Calculated properties

## rhombohedral Al3O3(PO4) in R3m, No. 160, (11-23) surface
r²SCAN results
surface energy σ: 1.77 J m⁻²

## hexagonal RbAlF4 (rubidium aluminum fluoride) in P-62m, No. 189, (11-21) surface
r2SCAN+rVV10 results
surface energy σ: 0.57 J m⁻²

## hexagonal Ti-Ta compound Ti2Ta(10-11) in P6/mmm, No. 191, 6.8 Å thick layer
HSE results
remark: doubtful: it includes the strain energy of another functional's geometry
surface energy σ: 2.44 J m⁻²

## Pt2Pd8Sn in C2/m, (001) surface, 5.9 Å film
MACE-MPA-0 (machine-learned potential) results
surface energy σ: 1.76 J m⁻²

## orthorhombic CuScZrS4 (copper scandium zirconium sulfide) in Imma, No. 74, (101) surface, a half-occupied layer of Zr termination above Cu
r²SCAN results
surface energy σ: 0.94 J m⁻²

## NaCl-type PaAs(100)
r²SCAN results
surface energy σ: 1.11 J m⁻²

## orthorhombic Cs2RbTeF(011) in Imma, No. 74
r²SCAN results
surface energy σ: 0.31 J m⁻²

## orthorhombic CeAgSi2 (cerium silver silicide) in Cmcm, No. 63, (001) surface, 6.2 Å thick layer
PBEsol+SOC results
surface energy σ: 1.42 J m⁻²

## orthorhombic Co-Ni-Pt compound Co3Ni4Pt(100) in Amm2, No. 38
r²SCAN results
surface energy σ: 2.03 J m⁻²

## hexagonal Mn-Ni compound Mn5Ni(10-10) in P-62m, No. 189, 7.4 Å thick layer
GGA-PBEsol results
remark: doubtful
surface energy σ: 3.27 J m⁻²

## triclinic Sr6YMn(BO3)6(3-10) in P-1, No. 2, 2 O termination above O
r2SCAN+U results
surface energy σ: 1.20 J m⁻²

## NdCuTe2 in P21/c, (001) surface
r2SCAN+rVV10 results
surface energy σ: 0.59 J m⁻²

## BaSrSbI in R3m, (11-20) surface, 4.9 Å film
HSE results
surface energy σ: 0.43 J m⁻²

## Y2C electride in R-3m, (11-20) surface, 5.3 Å film
LDA results
surface energy σ: 1.58 J m⁻²

## orthorhombic SrTi2O5 (strontium titanium oxide) in Pmmn, No. 59, (101) surface
r²SCAN results
surface energy σ: 0.91 J m⁻²

## tetragonal RuGeSi(001) in P4/nmm, No. 129, 21.5 Å thick layer
PET-MAD-S 1.6 (machine-learned potential) results
surface energy σ: 0.99 J m⁻²

## tetragonal ordered Cd0.8Zn0.2Te(310) in I-4, No. 82
r²SCAN results
surface energy σ: 0.37 J m⁻²

## tetragonal ordered MgSn0.5Ge0.5Sb2(132) in I-4, No. 82
r²SCAN results
remark: may be polar
surface energy σ: 0.59 J m⁻²

## Cu2CdSnTe4 in I-42m, (001) surface
r2SCAN+rVV10 results
surface energy σ: 0.41 J m⁻²

## hcp Co in P63/mmc, (0001) surface, 9.9 Å film
EAM (force field) results
surface energy σ: 2.31 J m⁻²
measured: Co (β (HCP), P63/mmc): mean surface energy = 2.1 J/m²

## CdZn3Se4 in P-43m, (210) surface
r²SCAN results
surface energy σ: 0.51 J m⁻²

## orthorhombic Cs2HfTe3 (cesium hafnium telluride) in Cmcm, No. 63, (110) surface
r²SCAN results
remark: perhaps lowered by a distortion
surface energy σ: 0.19 J m⁻²

## m-GaTe(20-1)
r²SCAN results
surface energy σ: 0.03 J m⁻²

## SrMg4Ge2 in P42/mnm, (211) surface, ending in Mg over MgGe
r²SCAN results
surface energy σ: 0.77 J m⁻²

## rhombohedral MnTi3Se6 (manganese titanium selenide) in R-3, No. 148, (11-20) surface
r²SCAN results
surface energy σ: 0.51 J m⁻²

## Ba3Ti2O7 in Fmm2, (250) surface, ending in BaO2 (out of Ba3Ti2O7) over BaTiO2 (out of Ba3Ti2O7), Ba2TiO5 (out of Ba3Ti2O7), Ba2Ti2O5 (out of Ba3Ti2O7) and Ba3Ti2O7
r²SCAN results
surface energy σ: 1.03 J m⁻²

## cubic Pd-Zn compound PdZn3(111) in Pm-3m, No. 221, 4.4 Å thick layer
r2SCAN+rVV10 results
remark: doubtful: it includes the strain energy of another functional's geometry
surface energy σ: 1.23 J m⁻²

## monoclinic Ba-Ag-Sn compound Ba2Ag2Sn(010) in C2/c, No. 15
r2SCAN+rVV10 results
surface energy σ: 0.72 J m⁻²

## rhombohedral Li2MnBr6 (lithium manganese bromide) in R-3, No. 148, (01-15) surface
r2SCAN+rVV10 results
surface energy σ: 0.21 J m⁻²

## orthorhombic La-Au-Ga-Al compound LaAuGaAl2(100) in Imm2, No. 44, 6.5 Å thick layer
SCAN+rVV10 results
remark: doubtful: it includes the strain energy of another functional's geometry
surface energy σ: 1.45 J m⁻²

## InGaN2 in P-4m2, (101) surface
r²SCAN results
remark: may be polar
surface energy σ: 1.86 J m⁻²

## cubic BeAlB (beryllium aluminum boride) in F-43m, No. 216, (110) surface
r²SCAN results
surface energy σ: 1.89 J m⁻²